We ran r²SCAN with spin–orbit coupling on positive charge carriers (holes) in BeSe₄Zn₃ [P4̄3m, #215] and found that its (S²σ/τ)_max at T = 300 K is 7.9 ×10¹⁰ W/(m K² s), its (S²σ/τ)_max at T = 600 K is 29 ×10¹⁰ W/(m K² s) and its (S²σ/τ)_max at T = 900 K is 59 ×10¹⁰ W/(m K² s). We ran MACE-MPA-0 (machine-learned potential) on CdMgTe₆Zn₄ [Cm, #8] and found that its arithmetic mean of the Voigt and Reuss shear moduli is 17.49 GPa, its Young's modulus (Voigt–Reuss–Hill average) is 46.13 GPa, its VRH Poisson's ratio is 0.319, its longitudinal sound velocity v_l (polycrystalline) is 3.599 km s⁻¹, its aggregate shear-wave velocity V_S is 1.857 km s⁻¹ and its Debye temperature from elastic constants is 195.5 K. When TbIr2Ge2 [P4/nmm] is calculated with r2SCAN, the lightness in the CIE L*a*b* color space is 76, the CIE 1976 a* coordinate is 0.00, the b* is 6 and the chroma (C*_ab) is 6. When AuScSi [P6̄m2, #187] is calculated with r²SCAN with spin–orbit coupling (remark: The undoped crystal's own electrons and holes change the coefficient by 10 μV/K or more up to 10²⁰ per cm³ at 300 K, up to 10²⁰ at 600 K and up to 10²⁰ at 900 K, and the second set's often at heavier doping and lower temperature too. Those values, of which some even have their sign reversed, hang on the overlap, and on giving electrons and holes the same relaxation time. r2SCAN can close a real gap. HSE06 gives these bands no gap), the intrinsic carrier concentration at 300 K is 3.1e+20 per cm³, the intrinsic carrier concentration at 600 K is 3.7e+20 per cm³ and the intrinsic carrier concentration at 900 K is 4.7e+20 per cm³. We ran r²SCAN+rVV10 on BrIPuSe₂ [P1̄, #2] and found that its enthalpy of formation is -1.20 eV/atom. When Co₄P₄SSe₃ [R3, #146] (+1% (112̄0) biaxial strain) is calculated with HSE06, the average volume per atom is 14.2 Å3/atom. When AsBaBiO₅ [P1̄, #2] is calculated with r²SCAN shifted to the HSE06 gap with spin–orbit coupling, the RI (long-wavelength limit) is 1.91, the electronic part of the relative permittivity (ε_el) is 3.65, the n at 589 nm is 1.96, the birefringence Δn at long wavelengths is 0.067, the birefringence value (Δn) at λ = 589 nm is 0.080 and the V-number is 27. We ran r²SCAN+rVV10 on orthorhombic RuAs₂(010)/orthorhombic CdP₂(100) and found that its work of separation per unit area is 1.01 J/m^2, its minimum distance across the interface d_min is 2.48 angstrom and its interfacial dipole energy is 0.92 eV. When Br₂Ga [Pnna, #52] is calculated with r²SCAN+rVV10, the G is 7.0 GPa, the elastic modulus (E) is 18.0 GPa, the Poisson's ratio (μ) is 0.28, the mass density is 4.15 g/cc, the K is 13.9 GPa and the elastic anisotropy index Aᵁ is 0.36. Measurements on Br2Ga (phase not stated) find a density of 3.46 g/cm³. We ran r2SCAN on O₂₅Ta₉V [I4̄, #82] and found that its avg. Bader vol. (Ta) is 9.4 Å^3, its avg. Bader vol. (V) is 7.3 Å^3 and its avg. Bader vol. (O) is 14.9 Å^3. We ran r2SCAN on Sr2Ag3In6 [P-62m] and found that its D(E_F) is 0.34 per eV per atom. We ran r2SCAN on CoMn₂Se₄ [C2/m, #12] and found that its net spin moment is 1.29 μB/atom. When Cl₂Sn [C2/m, #12] is calculated with HSE06, the calculated band gap is 2.78 eV. When Cl2Sn (Pnma) is measured, the band gap is 3.9 eV. When CoTa glass is calculated with r2SCAN (remark: a learned potential made the glass), the phonon heat capacity C_v(500 K) in the harmonic approximation is 0.204 J g⁻¹ K⁻¹ and the phonon heat capacity C_v(600 K) in the harmonic approximation is 0.205 J g⁻¹ K⁻¹. When the Mo₃Ge/O-terminated diamond(001) contact is calculated with r2SCAN, the interfacial energy is -1.36 J/m^2. We ran r²SCAN+rVV10 with HSE06 band edges on Ir(001)/MgAl₂O₄(001) and found that its E_c − E_F at the interface is 3.99 eV.